Computed values

Formula, Space group, Method, ⟨mh*⟩ (G₀W₀) [m₀]
Ag2BeSnS4, "I-42m, #121", "G₀W₀@r²SCAN, with spin-orbit coupling where it matters, averaged at 300 K, over all directions", 0.832